r²SCAN gives MgPdBe₄ in F4̄3m, no. 216 a modulus of rigidity (G) of 128 GPa and a modulus of elasticity of 289 GPa.
B3LYP gives neutral V_Sb in cubic double perovskite Sr₂AlSbO₆ (40-atom cell) (remark: doubtful) a total magnetization of the cell of 5 μB.